Crystal, Space group, Theory, Result
Al3In2N5, "R-3m, no. 166", PET-OMat-S (machine-learned potential), cell volume (hexagonal axes) 307.1 Å³; number of atoms in the cell 30
Ti3Ru4PtGe2, R-3m, r²SCAN, unit cell volume (hexagonal axes) 426.9 Å³; number of formula units Z 3; volume per atom 14.23 Å³
La10CuAu, "I4/mmm, no. 139", r²SCAN, conventional cell volume (24 atoms) 789.2 Å³
Hf3CN2, P-3m1, GGA-PBEsol, cell volume V 70.10 Å³; number of formula units Z 1
Sc3In2N5, "R-3m, no. 166", r²SCAN, unit cell volume (hexagonal axes) 356.2 Å³; number of formula units Z 3
CsV3[BP2O8(OH)2]2·2H2O, "C2/m, no. 12", r2SCAN+U, cell volume V 836.0 Å³; number of formula units Z 2; volume per atom 10.45 Å³
Sn3GeO8, Pmmm, GGA-PBEsol, conventional cell volume 138.2 Å³; number of formula units Z 1; volume per atom 11.52 Å³
TiMo3Se5Te3, Cm, r2SCAN+D3(BJ), unit-cell volume (Z = 2) 543.6 Å³; volume per atom 22.65 Å³
Ti4Al, Imma, r2SCAN+D3(BJ), conventional cell volume (20 atoms) 323.8 Å³
CoRuNi2Si4, "Pm, no. 6", MACE-MPA-0 (machine-learned potential), volume of the conventional unit cell 100.2 Å³; number of atoms in the cell 8; volume per atom 12.53 Å³
PbSrHf2O6, Pmm2, MACE-MPA-0 (machine-learned potential), volume of the unit cell (10 atoms) 144.3 Å³
EuAuGe, P-6m2, HSE, volume of the unit cell 69.94 Å³; number of atoms in the cell 3
HfGe, "Fm-3m, no. 225", TPSS, unit cell volume 155.6 Å³; number of formula units Z 4; volume per atom 19.44 Å³
zincblende GaP, -, r2SCAN+D3(BJ), unit cell volume 162.4 Å³; number of formula units Z 4
Hf2IrAl8, "P4/mmm, no. 123", r2SCAN+D3(BJ)-ATM, unit cell volume (11 atoms) 183.0 Å³
C24H16N2, "Cm, no. 8", r2SCAN+rVV10, cell volume V (84 atoms) 776.2 Å³
BaMgAg, P-6m2, BLYP, volume of the conventional unit cell (Z = 1) 103.8 Å³
weberite-type Y3TaO7, "C2221, no. 20", OFR2, conventional cell volume (44 atoms) 577.1 Å³
Ta2VN3, "P-6m2, no. 187", RPBE, cell volume (6 atoms) 62.50 Å³; volume per atom 10.42 Å³
B20 CrSi, -, HSE06+D3, cell volume (Z = 4) 96.16 Å³
KNaLiVSe4, I-4, GGA-PBEsol, unit cell volume (Z = 2) 425.5 Å³; volume per atom 26.59 Å³
Cd5CuO6, "P31m, no. 157", SevenNet-l3i5 (machine-learned potential), volume of the conventional unit cell (Z = 1) 194.2 Å³
LaPt2Sn2, "P4/nmm, no. 129", r²SCAN, unit cell volume 227.5 Å³; number of atoms in the cell 10; volume per atom 22.75 Å³
NbMoB, P21/m, PET-MAD-S 1.6 (machine-learned potential), unit-cell volume (Z = 2) 76.89 Å³
NbNiSi, "P63mc, no. 186", SOGGA, unit cell volume (Z = 2) 80.32 Å³; volume per atom 13.39 Å³
Hg5GaP2O, "P4/nmm, no. 129", r2SCAN+rVV10, conventional cell volume (18 atoms) 372.8 Å³
ilmenite CoTiO3, -, r2SCAN+U, "unit-cell volume (hexagonal axes, Z = 6) 310.5 Å³; volume per atom 10.35 Å³"
Sr2ZrSnO6, "P4/mmm, no. 123", rigid-ion Morse (force field), unit cell volume (10 atoms) 139.6 Å³
La5Y3Sb8, "R-3m, no. 166", PET-OMAD-S+D3(BJ) (machine-learned potential), "unit cell volume (hexagonal axes, Z = 3) 1470 Å³"
Ni5Cu, P4/mmm, GGA-PBEsol, volume of the conventional unit cell 63.10 Å³; number of atoms in the cell 6
MnCu3Te4, "P-43m, no. 215", MACE-MPA-0 (machine-learned potential), cell volume V 212.5 Å³; number of formula units Z 1
V3Fe5, "Im-3m, no. 229", r²SCAN, volume of the conventional unit cell 195.0 Å³; number of atoms in the cell 16; volume per atom 12.19 Å³